DFT results

Mg4Pd5Cu [P4/mmm, tetragonal] was studied in MACE-MPA-0 (machine-learned potential) (remark: without LO-TO splitting), where its highest optical phonon frequency at Γ equals 281 cm⁻¹. Ni64Al20P16 amorphous alloy (at.%) was studied in DFT (r2SCAN) (remark: a learned potential made the glass), where its specific heat capacity in the harmonic approximation at 100 K equals 0.254 J g⁻¹ K⁻¹, its specific heat capacity in the harmonic approximation at 150 K equals 0.354 J g⁻¹ K⁻¹, its specific heat capacity in the harmonic approximation at 200 K equals 0.411 J g⁻¹ K⁻¹, its specific heat capacity in the harmonic approximation at 250 K equals 0.444 J g⁻¹ K⁻¹, its specific heat capacity in the harmonic approximation at 300 K equals 0.465 J g⁻¹ K⁻¹ and its specific heat capacity in the harmonic approximation at 400 K equals 0.488 J g⁻¹ K⁻¹. SnNSe [P21/c, monoclinic] was studied in r2SCAN+rVV10, where its energy above the ground-state hull equals 73 meV atom⁻¹, its cohesive energy Ec equals 3.92 eV/atom, its volumetric mass density equals 4.22 g/cm^3 and its formation energy E_f calculated with spin–orbit coupling (SOC) equals -0.255 eV/atom. Within DFT (r2SCAN), Sr5NbN5 [Pbcm, orthorhombic] is found to have a dE_g/dP of 9.7 meV/GPa, a computed volume deformation potential of the band gap aV of -0.76 eV, a computed slope of the minimum direct gap vs. ln(V/V0) of -0.83 eV and a bulk modulus (K) of 78.4 GPa. Within DFT (r2SCAN), CaCo3P2 [C2/m, monoclinic] is found to have a ρλ along the worst axis of 35.2 ×10⁻¹⁶ Ω m² and a degree of spin polarization of the current of 61 %. Within DFT (r2SCAN), La2IrPdSi4 [Amm2, orthorhombic] is found to have a per-atom electron population of the occupied La(5d) states of 2.3, an occupied La 5d band center relative to the Fermi level of -2.59 eV, a per-atom electron population of the occupied La(4f) states of 0.2, an occupied La 4f band center relative to the Fermi level of -1.92 eV, a per-atom electron population of the occupied Ir(5d) states of 8.1 and an occupied Ir 5d band center relative to the Fermi level of -3.31 eV. Within DFT (r2SCAN), CrNi2Pd9 [P4/mmm] is found to have a net magnetic moment μ of 0.0 μB/atom. Within hybrid DFT (HSE06), Cl on O's site in amorphous Al2SiO5 (mean over sites, Fermi level at the valence band's top, against Cl2 molecules and O2 molecules) (remark: this method failed its lab check; a learned potential made the glass; HSE06 spreads holes too much in silica) is found to have a defect formation enthalpy in charge state +1 of 0.71 eV. Within DFT (r2SCAN), Mg3CdS4 [P-43m, cubic] (remark: signs depend on the cell's orientation) is found to have a linear electrooptic coefficient r41 (ionic term) of 0.03 pm/V. Within DFT (r2SCAN), Li2PaTi2S6 [C2/m, monoclinic] is found to have an average Bader charge of Li of 0.91 e, an average Bader charge of Pa of 2.25 e, an average Bader charge of Ti of 1.67 e and an average Bader charge of S of -1.23 e. ZrCoZn2 [Pmmn, orthorhombic] was studied in DFT (r2SCAN), where its net magnetic moment μ equals 0.0 μB/atom. RbYZnSe3 [Cmcm] was studied in r2SCAN+rVV10, where its computed band-gap energy equals 2.5 eV. Within r2SCAN with spin–orbit coupling, negative charge carriers (e⁻) in Ag3CuIn4Te8 [P-4, tetragonal] (remark: The undoped crystal's own electrons and holes change the coefficient by 10 μV/K or more up to 10¹⁸ per cm³ at 600 K and up to 10¹⁸ at 900 K, and the second set's often at heavier doping and lower temperature too. Those values hang on the gap, and on giving electrons and holes the same relaxation time. r2SCAN usually makes a gap too narrow. HSE06 gives these bands a gap of 0.77 eV) is found to have a (S²σ/τ)_max at T = 600 K subject to abs(S) ≥ 100 μV/K of 2.3 ×10¹⁰ W/(m K² s). Within DFT (LDA), HfNbMoS6 [R3, rhombohedral] (remark: not the ground state; doubtful: it includes the strain energy of another functional's geometry) is found to have a formation enthalpy of -1.1 eV/atom. CuCdCl4 [C2/c, monoclinic] was studied in r2SCAN+rVV10, where its energy above the ground-state hull equals 26 meV atom⁻¹, its cohesive energy Ec equals 2.88 eV/atom and its volumetric mass density equals 3.87 g/cm^3. Within DFT (r2SCAN), CdPt(PO4)2 [C2/m, monoclinic] is found to have an electric field gradient Vzz at Cd of -11.9 ×10²¹ V/m², an EFG asymmetry (Cd) of 0.86, an electric field gradient Vzz at P of -3.11 ×10²¹ V/m² and an EFG asymmetry (P) of 0.15. CaCrO4·H2O [Pbca, orthorhombic] was studied in DFT (r2SCAN), where its Cr quadrupolar coupling magnitude equals 6.78 MHz and its highest NQR transition frequency for Cr equals 3.57 MHz. Pb2ThF8 [C2/m, monoclinic] was studied in r2SCAN+rVV10, where its b-axis hole mass mh,b equals 3.8 m_0, its hole effective mass at 9 degrees from the direction perpendicular to the bc plane equals 4.8 m_0 and its hole band mass in a direction inclined at 9° to [001] equals 5.7 m_0. Within r2SCAN+U, Al3CrO6 [Pc, monoclinic] (evaluated at temperature T = 300 K) is found to have a cubic-to-harmonic force ratio in percent at classical thermal displacements of 11, a four-phonon percentage of the total scattering rate of heat-carrying phonons of 2 and a tunnelling contribution as a percentage of thermal conductivity of 2. silver niobium oxide (AgNbO3) [C2/m, monoclinic] was studied in DFT (r2SCAN), where its volumetric mass density equals 5.80 g/cm^3 and its cohesive energy Ec equals 5.66 eV/atom. In the lab, AgNbO3 (phase not stated) shows a density of 6.8 g/cm³ (theoretical (X-ray) density). Within r2SCAN+rVV10, tantalum(IV) selenide (TaSe2) [P-6m2, hexagonal] is found to have a bulk modulus B0 of 47 GPa. In the lab, TaSe2 (phase not stated) shows a bulk modulus of 44 GPa. CoRh2GeO6 [R3, rhombohedral] was studied in r2SCAN+U, where its B/G ratio equals 2.30, its longitudinal wave velocity equals 7.14 km/s, its transverse speed of sound equals 3.75 km/s, its Debye-averaged speed of sound equals 4.19 km/s, its Debye temperature θD equals 575 K and its minimum lattice thermal conductivity κ_min equals 1.7 W m⁻¹ K⁻¹. CaCF [C2/m, monoclinic] was studied in DFT (r2SCAN), where its electric field gradient Vzz at F equals -1.65 ×10²¹ V/m² and its EFG asymmetry (F) equals 0.36. Within DFT (r2SCAN), ZrSnTe [P4/nmm] is found to have an average Bader charge of Zr of 1.53 e, an average Bader charge of Sn of -0.53 e and an average Bader charge of Te of -0.99 e.